orthorhombic PtNi2Mo (Pnma); r2SCAN; electrons per atom (filled shells, Mo 4d) 5.3; band centre from the Fermi level (filled shells, Mo 4d) -3.45 eV; electrons per atom (filled shells, Ni 3d) 8.8; band centre from the Fermi level (filled shells, Ni 3d) -2.21 eV; electrons per atom (filled shells, Pt 5d) 8.9; band centre from the Fermi level (filled shells, Pt 5d) -4.44 eV
trigonal ZnMg2P2 (P3m1); r2SCAN; electrons per atom (filled shells, Zn 3d) 10; band centre from the valence band top (filled shells, Zn 3d) -7.18 eV; electrons per atom (filled shells, P 3p) 4.9; band centre from the valence band top (filled shells, P 3p) -2.58 eV
tetragonal CuHf2Sb3 (P-4m2); r2SCAN; electrons per atom (filled shells, Hf 5d) 3.2; band centre from the Fermi level (filled shells, Hf 5d) -2.39 eV; electrons per atom (filled shells, Cu 3d) 9.7; band centre from the Fermi level (filled shells, Cu 3d) -3.06 eV; electrons per atom (filled shells, Sb 5s) 1.6; band centre from the Fermi level (filled shells, Sb 5s) -9.51 eV
orthorhombic PtPd2Zr (Cmcm); r2SCAN; electrons per atom (filled shells, Zr 4d) 2.8; band centre from the Fermi level (filled shells, Zr 4d) -3.32 eV; electrons per atom (filled shells, Pd 4d) 9.3; band centre from the Fermi level (filled shells, Pd 4d) -3.37 eV; electrons per atom (filled shells, Pt 5d) 9.0; band centre from the Fermi level (filled shells, Pt 5d) -3.61 eV
tetragonal Ga2CuCoLa (P4/nmm); r2SCAN; electrons per atom (filled shells, La 5d) 2.3; band centre from the Fermi level (filled shells, La 5d) -2.46 eV; electrons per atom (filled shells, La 4f) 0.2; band centre from the Fermi level (filled shells, La 4f) -1.71 eV; electrons per atom (filled shells, Co 3d) 7.9; band centre from the Fermi level (filled shells, Co 3d) -1.84 eV
Sr2LaPd4Ge4 (Immm); r2SCAN; electrons per atom (filled shells, La 5d) 1.9; band centre from the Fermi level (filled shells, La 5d) -2.36 eV; electrons per atom (filled shells, La 4f) 0.2; band centre from the Fermi level (filled shells, La 4f) -1.66 eV; electrons per atom (filled shells, Pd 4d) 9.4; band centre from the Fermi level (filled shells, Pd 4d) -3.38 eV
rhombohedral Ac2GeTe (R-3m); r2SCAN+rVV10; electrons per atom (filled shells, Ac 6d) 1.9; electrons per atom (filled shells, Ac 5f) 0.3; band centre from the Fermi level (filled shells, Ac 5f) -2.34 eV; electrons per atom (filled shells, Ge 4s) 1.3; band centre from the Fermi level (filled shells, Ge 4s) -6.98 eV; electrons per atom (filled shells, Ge 4p) 3.2
trigonal UInRbCl6 (P-31c); r2SCAN+U; electrons per atom (filled shells, Rb 4p) 6.0; band centre from the valence band top (filled shells, Rb 4p) -10.04 eV; electrons per atom (filled shells, In 5s) 2.0; band centre from the valence band top (filled shells, In 5s) -1.90 eV; electrons per atom (filled shells, In 5p) 0.7; electrons per atom (filled shells, U 6d) 2.1